We ran r2SCAN on monoclinic Ta5N8F (space group C2/m) and found that its cell volume V is 740.3 Å³ and its number of formula units Z is 4.
We ran r2SCAN on hexagonal GaAu2Li2Ge (space group P-6m2) and found that its unit-cell volume is 97.92 Å³ and its number of formula units Z is 1.
We ran SevenNet-l3i5 (machine-learned potential) on Ta3NbO10 (space group Cm) and found that its cell volume is 398.3 Å³ and its number of formula units Z is 2.
We ran HSE06+D3 on trigonal Ga2Mg2Se3S2 (space group P-3m1) and found that its conventional cell volume is 190.5 Å³ and its number of formula units Z is 1.
When Li2AmN2 (space group P-3m1) is calculated with r2SCAN, the cell volume V (Z = 1) is 57.55 Å³.
When trigonal WNbSSe3 (space group P3m1) is calculated with GFN1-xTB (tight binding), the unit cell volume is 107.0 Å³ and the number of formula units Z is 1.
We ran HISS on WCu4 (space group R-3m) and found that its cell volume V (hexagonal axes) is 195.5 Å³, its number of atoms in the cell is 15 and its volume per atom is 13.03 Å³.
When PdNi2AgCu2 (space group Cmmm) is calculated with HSE03 (remark: doubtful), the volume of the conventional unit cell (12 atoms) is 193.2 Å³.
When tetragonal CuGdSb2 (space group P4/nmm) is calculated with PBE, the unit-cell volume (Z = 2) is 186.8 Å³.
We ran r2SCAN on PtAuInSn (space group P3m1) and found that its cell volume (Z = 1) is 85.44 Å³.
When tetragonal TiHfN2S (space group I4mm) is calculated with SevenNet-0 (machine-learned potential), the cell volume V is 186.3 Å³ and the number of formula units Z is 2.
When orthorhombic C3H10Mn2N2Se2 (space group Cmc21) is calculated with r²SCAN+rVV10, the unit cell volume (76 atoms) is 873.2 Å³.
When tetragonal Al8Nb (space group I4/mmm) is calculated with PET-OMat-S (machine-learned potential), the unit-cell volume (Z = 2) is 297.9 Å³ and the volume per atom is 16.55 Å³.
We ran HSE06 on monoclinic AuInI2 (space group C2/m) and found that its conventional cell volume (Z = 2) is 338.8 Å³ and its volume per atom is 42.34 Å³.
When hexagonal Pd2Si (space group P-62m) is calculated with r²SCAN+D4, the unit cell volume is 125.8 Å³, the number of atoms in the cell is 9 and the volume per atom is 13.98 Å³.
We ran GFN1-xTB (tight binding) on hexagonal ordered Si0.5Ge0.5 (space group P63/mmc) and found that its cell volume (4 atoms) is 74.30 Å³.